DFT results

MnAgAu4Al2 (space group R-3m)
functional: r2SCAN
electrons per atom (filled shells, Mn 3d): 5.6
band centre from the Fermi level (filled shells, Mn 3d): -3.36 eV
electrons per atom (filled shells, Ag 4d): 9.8
band centre from the Fermi level (filled shells, Ag 4d): -5.02 eV
electrons per atom (filled shells, Au 5d): 9.7
band centre from the Fermi level (filled shells, Au 5d): -5.35 eV

GeSb4Se4 (space group P-3m1)
functional: r2SCAN+rVV10
bulk modulus: 36 GPa

V4O3F9 (space group P1)
functional: r2SCAN+U
nearest neighbours (V–O): 1.61 Å
nearest neighbours (V–F): 1.91 Å

TiTaMoO6 (space group P-31c)
functional: r2SCAN+U
bulk over shear modulus: 1.95
longitudinal sound speed: 6.96 km/s
transverse sound speed: 3.84 km/s
mean sound speed: 4.28 km/s
Debye temperature: 567 K
minimum lattice thermal conductivity: 1.6 W/(m K)

PdPt3Ag2 (space group P-3m1)
functional: r2SCAN
unscreened plasma energy of free electrons: 6.45 eV
least unscreened plasma energy over polarisations: 3.86 eV
plasmonic quality −ε1/ε2 at 633 nm: 0.77
sunlight absorbed by an opaque piece: 28 %
daylight through a 10 nm film: 26 %
width of hyperbolic range: 0.00 eV

SnS2 (space group R-3m), 2D slab, 3 monolayers
functional: r2SCAN+rVV10
cleavage energy: 0.28 J/m²

Cmcm TiSi2(010)/Pnma Sr3SiO(010) interface
functional: r2SCAN+rVV10
shortest distance across: 1.68 Å

Eu2Zn7Al (space group P-4m2)
functional: PBEsol
largest spin moment on one atom: 6.728 μB

PbInS2Br (space group P2_1/m)
functional: r2SCAN+rVV10
layer electron affinity: 3.93 eV
layer thickness between outermost nuclei: 6.14 Å
layer spacing in the crystal: 6.34 Å
shortest contact between layers: 3.43 Å

Ca2PdF6 (space group Cmce)
functional: r2SCAN with spin–orbit coupling
remark: The undoped crystal's own electrons and holes change the coefficient by 10 μV/K or more up to 10¹⁸ per cm³ at 900 K, and the second set's often at heavier doping and lower temperature too. Those values hang on the gap, and on giving electrons and holes the same relaxation time. r2SCAN usually makes a gap too narrow. HSE06 gives these bands a gap of 3.76 eV; The holes are so heavy that they may hop rather than move in bands, which the calculation assumes
undoped conductivity over relaxation time (b, 900 K): 1.7e-05 ×10¹⁸ per Ω m s
undoped conductivity over relaxation time (c, 900 K): 2.4e-05 ×10¹⁸ per Ω m s

Sr2IrTaO6 (space group P21/c), (101) surface
functional: r2SCAN
surface ionization energy: 3.64 eV

Zr6Pd5Au (space group C2/m)
functional: r2SCAN
resistivity times mean free path along worst axis: 22.3 ×10⁻¹⁶ Ω m²

ScVN2 (space group Fd-3m), double counting: following, bands: r2scan, kelvin: 600
functional: r2SCAN+DMFT at 600 K, paramagnetic
paramagnet's gap by DMFT: 0.0 eV
paramagnet's largest lasting local moment along one axis by DMFT: 0.54 μB
largest instantaneous local moment along one axis by DMFT: 1.77 μB

MgFeRhPt (space group F-43m)
functional: r2SCAN
colour CIELAB (L*): 79
colour CIELAB (a*): 3
colour CIELAB (b*): -2
colour CIELAB (C*): 3

C11H6AgNO4 (space group P-1)
functional: r2SCAN+rVV10
hole mass (at 12° from [1−1−1]): 7.7 m_e
hole mass (at 9° from [11−1]): 14 m_e

Bi2OSe2 (space group Cmc2_1)
functional: r2SCAN+rVV10
mean electron mass: 0.36 electron masses